## Zr3O3N2 (Cm), Nb_{Zr} defect, site at 0.67 0 0.19, multiplicity 2, Wyckoff letter a
HSE06 hybrid DFT results
(1+/0) charge transition level above the VBM: 3.05 eV
donor ionization energy (1+/0): 0.83 eV
acceptor ionization energy (0/1-): 3.44 eV
(0/1-) charge transition level below the CBM: 0.44 eV

## HfZrO4 (Pc), Al on Hf's site next to Ta on Hf's site, an ordered alloy
PBE0 results
remark: the host may rearrange around Al_Hf–Ta_Hf(+2)
(2+/1+) charge transition level above the VBM: 0.78 eV

## Ag3P11 (Cm), V_{P} defect, crystallographic site 4b, atomic coordinates (0.33, 0.28, 0.27)
HSE06 hybrid DFT results
remark: further charges may be stable
(1+/1-) charge transition level above the VBM: 0.92 eV
(1+/1-) charge transition level below the CBM: 0.52 eV

## orthorhombic MgGeN2 (Pna21), Tb_{Mg} defect
r²SCAN with HSE06 band edges results
remark: 4f levels left out
(1+/0) charge transition level above the VBM: 4.09 eV
donor ionization energy (1+/0): 0.05 eV

## Al2BiSb (I-42d), Sb_{Al} defect
HSE06 hybrid DFT results
(2+/1+) charge transition level above the VBM: 0.46 eV
(2+/1+) charge transition level below the CBM: 0.80 eV
(1+/0) charge transition level above the VBM: 0.78 eV
donor ionization energy (1+/0): 0.48 eV

## SrMg2Sb2 (P-3m1), O_{Sb} defect
HSE06 hybrid DFT results
(1+/0) charge transition level above the VBM: 1.00 eV
donor ionization energy (1+/0): 0.50 eV
acceptor ionization energy (0/1-): 1.38 eV
(0/1-) charge transition level below the CBM: 0.12 eV

## MgSeO4 (Cmcm), C on O's site, site 8g at 0.25 0.47 0.25
HSE06 hybrid DFT results
(2+/1+) charge transition level above the VBM: 1.98 eV
(2+/1+) charge transition level below the CBM: 3.36 eV
(1+/0) charge transition level above the VBM: 4.99 eV
donor ionization energy (1+/0): 0.36 eV

## SrCuAs (P63/mmc), H_{i} defect
DD-RSH-CAM results
acceptor ionization energy (0/1-): 0.00 eV
(0/1-) charge transition level below the CBM: 0.64 eV

## monoclinic ZnSiO3 pyroxene, H_{i} defect
DD-RSH-CAM results
(1+/1-) charge transition level above the VBM: 6.11 eV
(1+/1-) charge transition level below the CBM: 1.71 eV

## HfSnS3 (Pnma), Sn_{S} defect, Wyckoff site 4c, atomic coordinates 0.17, 0.25, 0.49
DD-RSH-CAM results
remark: further charges may be stable
(4+/3+) charge transition level above the VBM: 0.73 eV
(4+/3+) charge transition level below the CBM: 1.10 eV
(3+/2+) charge transition level above the VBM: 0.77 eV
(3+/2+) charge transition level below the CBM: 1.05 eV
(2+/1+) charge transition level above the VBM: 1.05 eV
(2+/1+) charge transition level below the CBM: 0.78 eV

## Au3SnP7 (P21/m), V_{Sn} defect
r²SCAN with HSE06 band edges results
remark: further charges may be stable
acceptor ionization energy (0/1-): 0.02 eV
(0/1-) charge transition level below the CBM: 0.46 eV
(1-/2-) charge transition level above the VBM: 0.07 eV
(1-/2-) charge transition level below the CBM: 0.41 eV
(2-/3-) charge transition level above the VBM: 0.18 eV
(2-/3-) charge transition level below the CBM: 0.29 eV

## CuPt-ordered In0.5Ga0.5P, Mg_{In} defect
HSE06 hybrid DFT results
acceptor ionization energy (0/1-): 0.04 eV
(0/1-) charge transition level below the CBM: 1.45 eV

## Y4Hf3O12 (P-1), Y_{Hf} defect, 2i Wyckoff site with reduced coordinates (0.11, 0.14, 0.91)
r²SCAN with HSE06 band edges results
acceptor ionization energy (0/1-): 1.14 eV
(0/1-) charge transition level below the CBM: 4.98 eV

## 2H-YCuO2, Zr_{Y} defect
HSE06 hybrid DFT results
(1+/1-) charge transition level above the VBM: 2.92 eV
(1+/1-) charge transition level below the CBM: 1.03 eV

## Li4SrP2 (R-3m), C_{P} defect
HSE06 hybrid DFT results
(1+/0) charge transition level above the VBM: 0.32 eV
donor ionization energy (1+/0): 1.33 eV
acceptor ionization energy (0/1-): 0.91 eV
(0/1-) charge transition level below the CBM: 0.74 eV

## Sr2GaNbO6 (I4/m), H_{i} defect
r²SCAN with HSE06 band edges results
(1+/1-) charge transition level above the VBM: 3.87 eV
(1+/1-) charge transition level below the CBM: 1.09 eV